Computed values

We ran r2SCAN meta-GGA on InAlRuO6 [P-31c] and found that its energy above the ground-state hull is 50 meV atom⁻¹, its cohesive energy is 5.05 eV/atom, its DOS at EF is 0.32 per eV per atom, its unrenormalized Sommerfeld coefficient γ0 is 6.84 mJ/(mol K²) and its ρ_calc is 5.79 g cm⁻³.
When AlTa7N8 [Fm-3m] is calculated with r2SCAN meta-GGA, the energy above the ground-state hull is 373 meV atom⁻¹, the cohesive energy is 7.12 eV/atom, the DOS at EF is 0.42 per eV per atom, the unrenormalized Sommerfeld coefficient γ0 is 15.7 mJ/(mol K²), the ρ_calc is 14.07 g cm⁻³ and the formation energy per atom including spin-orbit coupling is -1.011 eV/atom.
We ran r2SCAN meta-GGA on Y3Pt2Al9 [Immm] and found that its energy above the ground-state hull is 62 meV atom⁻¹, its cohesive energy is 4.77 eV/atom, its DOS at EF is 0.33 per eV per atom, its unrenormalized Sommerfeld coefficient γ0 is 10.9 mJ/(mol K²), its ρ_calc is 5.72 g cm⁻³ and its formation energy per atom including spin-orbit coupling is -0.763 eV/atom.
When Fe2CoSnC [Cmmm, orthorhombic] is calculated with r2SCAN meta-GGA, the energy above the ground-state hull is 265 meV atom⁻¹, the cohesive energy is 4.82 eV/atom, the DOS at EF is 0.42 per eV per atom, the unrenormalized Sommerfeld coefficient γ0 is 5.00 mJ/(mol K²), the ρ_calc is 8.49 g cm⁻³ and the formation energy per atom including spin-orbit coupling is 0.167 eV/atom.